First-principles data

Compound & Space group & expt. & Method & Result \\
\hline
orthorhombic Pu2NSCl2 & Pmc21, orthorhombic & - & r²SCAN+rVV10 & E_above_hull 95 meV per atom; cohesive energy per atom 5.04 eV per atom; ρ_calc 7.42 g/cm^3; ΔHf (incl. SOC) -2.052 eV per atom \\
monoclinic RbNaSnO3 & C2/c, monoclinic & - & r²SCAN & E_above_hull 37 meV per atom; cohesive energy per atom 4.07 eV per atom; ρ_calc 4.68 g/cm^3; ΔHf (incl. SOC) -1.801 eV per atom \\
MgCoGe2O6 & P21/c & - & r²SCAN+U & E_above_hull 17 meV per atom; ρ_calc 4.73 g/cm^3 \\
trigonal PbCrPuO6 & P-31c, trigonal & - & r²SCAN & E_above_hull 222 meV per atom; cohesive energy per atom 5.10 eV per atom; ρ_calc 7.69 g/cm^3; ΔHf (incl. SOC) -2.174 eV per atom \\
orthorhombic copper manganese arsenide & Pnma, orthorhombic & - & r²SCAN & E_above_hull 49 meV per atom; cohesive energy per atom 3.58 eV per atom; ρ_calc 7.06 g/cm^3 \\
KScPuBr6 & P-31c & - & r²SCAN+rVV10 & E_above_hull 25 meV per atom; cohesive energy per atom 3.88 eV per atom; ρ_calc 4.30 g/cm^3; ΔHf (incl. SOC) -1.879 eV per atom \\
tetragonal Na4SbI & I41/amd, tetragonal & - & r²SCAN+rVV10 & E_above_hull 54 meV per atom; cohesive energy per atom 2.27 eV per atom; ρ_calc 2.79 g/cm^3; ΔHf (incl. SOC) -0.806 eV per atom \\
eakerite (Ca2Al2SnSi6O18(OH)2·2H2O) & - & density 2.93 g/cm³ (eakerite, single crystal) & r²SCAN & E_above_hull 0.0 meV per atom; cohesive energy per atom 5.65 eV per atom; ρ_calc 2.89 g/cm^3; ΔHf (incl. SOC) -2.597 eV per atom \\
monoclinic C10H8Cu2N8 & P21/c, monoclinic & - & r²SCAN+rVV10 & E_above_hull 318 meV per atom; cohesive energy per atom 4.93 eV per atom; ρ_calc 2.17 g/cm^3 \\
K3SnBr6 & R-3 & - & r²SCAN+rVV10 & E_above_hull 67 meV per atom; cohesive energy per atom 2.98 eV per atom; ρ_calc 3.21 g/cm^3; ΔHf (incl. SOC) -1.463 eV per atom \\
C13H13NO2S & P21 & - & r²SCAN+rVV10 & E_above_hull 223 meV per atom; cohesive energy per atom 4.92 eV per atom; ρ_calc 1.45 g/cm^3 \\
monoclinic CuMn2Cl6 & C2/m, monoclinic & - & r²SCAN+U+rVV10 & E_above_hull 44 meV per atom; ρ_calc 3.21 g/cm^3 \\